Within GGA-PBEsol, In6S7 (space group P21/m) is found to have a cell volume V (Z = 2) of 587.2 Å³.
Within GGA-PBEsol, the vanadium tungsten silicide V₃WSi₂ (space group Fmm2) is found to have a cell volume V (Z = 4) of 319.1 Å³.
Within r²SCAN, WTiSiGe3 (space group C2) is found to have a cell volume V (12 atoms) of 180.8 Å³.
the copper tantalum oxide CuTa₃O₈ (space group C2/c) was studied in r²SCANh, where its cell volume V (48 atoms) equals 558.7 Å³ and its volume per atom equals 11.64 Å³.
NiB (space group Cmcm) was studied in r²SCAN+rVV10, where its cell volume V (Z = 4) equals 62.80 Å³ and its volume per atom equals 7.850 Å³.
ordered PbTe₀.₅S₀.₅ (space group P-4m2) was studied in GGA-PBE, where its cell volume V equals 169.2 Å³ and its number of atoms in the cell equals 4.
C2 N1 Ta3 V3 (space group P3) was studied in SevenNet-l3i5 (machine-learned potential), where its cell volume V (Z = 1) equals 111.4 Å³ and its volume per atom equals 12.38 Å³.
Within r²SCAN+D3(BJ), Hf2 S3 Se3 Zr1 (space group P3m1) is found to have a cell volume V of 215.0 Å³ and a number of formula units Z of 1.
the lanthanum zinc niobium nitride LaZn₂NbN₄ (space group I-42m) was studied in r²SCAN, where its cell volume V (Z = 2) equals 217.6 Å³.
ordered Cs₀.₅Li₀.₅CuBr₂ (space group I222) was studied in HSE, where its cell volume V (16 atoms) equals 544.9 Å³.
Within rev-vdW-DF2, In2 S2 Se1 (space group P-3m1) is found to have a cell volume V of 137.3 Å³ and a number of atoms in the cell of 5.
Within r²SCAN, C1 Nd2 O5 (space group Cmcm) is found to have a cell volume V (Z = 4) of 434.6 Å³.
Cl1 Ir1 O1 (space group P3m1) was studied in rVV10, where its cell volume V equals 44.85 Å³ and its number of atoms in the cell equals 3.
Within MACE-MPA-0 (machine-learned potential), intermetallic Mg₂ZrPt₃ (space group P4/mmm) is found to have a cell volume V (Z = 1) of 101.5 Å³.
Ir3Pt2Ni (space group C2/m) was studied in MACE-MPA-0 (machine-learned potential), where its cell volume V equals 172.0 Å³, its number of atoms in the cell equals 12 and its volume per atom equals 14.33 Å³.
Within GGA-PBE, RhBe (space group Pm-3m) is found to have a cell volume V of 21.48 Å³ and a number of formula units Z of 1.
RbPBr6 (space group C2/m) was studied in MS1, where its cell volume V equals 592.7 Å³ and its number of atoms in the cell equals 16.
Within HSEsol, Br1 Cl3 Ge2 Y4 (space group P3m1) is found to have a cell volume V of 274.9 Å³ and a number of formula units Z of 1.
Within TM, the calcium zinc mercury fluoride CaZnHgF₆ (space group Imm2) is found to have a cell volume V of 228.8 Å³ and a number of atoms in the cell of 18.
zinc-blende ZnSe (space group F-43m) was studied in optB88-vdW, where its cell volume V (Z = 4) equals 190.6 Å³.
Within GGA-PBEsol, the lead tin telluride Pb₄SnTe₅ (space group I4/mmm) is found to have a cell volume V of 659.7 Å³, a number of formula units Z of 2 and a volume per atom of 32.99 Å³.
Within r²SCAN, intermetallic TiFe₃ (space group Fm-3m) is found to have a cell volume V of 198.9 Å³ and a number of formula units Z of 4.
the europium indium silicide EuIn₂Si₂ (space group P4mm) was studied in PET-OMat-S (machine-learned potential), where its cell volume V equals 146.1 Å³ and its number of formula units Z equals 1.
Within GGA-PBE, TaO2 (space group I41/a) is found to have a cell volume V (Z = 16) of 570.2 Å³.